| Crystal | Theory | Remark | Result |
|---|---|---|---|
| tetragonal Ca3BN3(110)/α-BaCu2S2(100) | r2SCAN+rVV10 with HSE06 band edges | - | E_v(Ca3BN3) - E_v(BaCu2S2) 0.33 eV; E_c(Ca3BN3) - E_c(BaCu2S2) -0.41 eV |
| Pnma Ca3SiO(100) on F-43m GaP(110) | r2SCAN+rVV10 with HSE06 band edges | - | E_v(Ca3SiO) - E_v(GaP) 0.911 eV; E_c(Ca3SiO) - E_c(GaP) -0.748 eV |
| I41/a CaWO4(101) on R-3m LaCuO2(01-12) | r2SCAN+rVV10 with HSE06 band edges | - | E_v(CaWO4) - E_v(LaCuO2) -2.02 eV; E_c(CaWO4) - E_c(LaCuO2) -0.26 eV |
| TiO2(110) [P42/mnm]/β-TeO3(12-32) | r2SCAN+rVV10 with HSE06 band edges | - | E_v(TiO2) - E_v(TeO3) 0.224 eV; E_c(TiO2) - E_c(TeO3) 0.452 eV |
| cubic SiGe(110)/cubic Bi2Sn2O7(110) | r2SCAN+rVV10 with HSE06 band edges | - | E_v(SiGe) - E_v(Bi2Sn2O7) 2.68 eV; E_c(SiGe) - E_c(Bi2Sn2O7) 0.176 eV |
| orthorhombic Zn2SnO4(100) [spinel (110)]/orthorhombic YF3(010) | r2SCAN+rVV10 with HSE06 band edges | - | E_v(Zn2SnO4) - E_v(YF3) 4.00 eV; E_c(Zn2SnO4) - E_c(YF3) -3.50 eV |
| TiSi2-type RuAl2(101)/orthorhombic TlF(100) | r2SCAN+rVV10 with HSE06 band edges | - | E_v(RuAl2) - E_v(TlF) 2.75 eV; E_c(RuAl2) - E_c(TlF) -0.15 eV |
| rhombohedral CaSnF6(01-12)/monoclinic As2Te3(100) | r2SCAN+rVV10 with HSE06 band edges | - | E_v(CaSnF6) - E_v(As2Te3) -6.49 eV; E_c(CaSnF6) - E_c(As2Te3) 0.812 eV |
| tetragonal ZnSnP2(110)/cubic Ge(110) | r2SCAN+rVV10 with dielectric-dependent hybrid r2SCAN band edges | not checked against measurements | E_v(ZnSnP2) - E_v(Ge) -0.87 eV; E_c(ZnSnP2) - E_c(Ge) 0.30 eV |
| zinc-blende ZnTe(110)/half-Heusler DyNiSb(110) | r2SCAN+rVV10 with HSE06 band edges | 4f levels left out | E_v(ZnTe) - E_v(DyNiSb) -1.12 eV; E_c(ZnTe) - E_c(DyNiSb) 0.477 eV |
| I-42d ZnSnSb2(110) on F-43m InSb(110) | r2SCAN+rVV10 with HSE06 band edges | - | E_v(ZnSnSb2) - E_v(InSb) 0.0635 eV; E_c(ZnSnSb2) - E_c(InSb) 0.337 eV |
| tetragonal Ba2PbO4(001)/anti-Ruddlesden-Popper Ca4P2O(001) | r2SCAN+rVV10 with HSE06 band edges | - | E_v(Ba2PbO4) - E_v(Ca4P2O) -2.27 eV; E_c(Ba2PbO4) - E_c(Ca4P2O) -1.90 eV |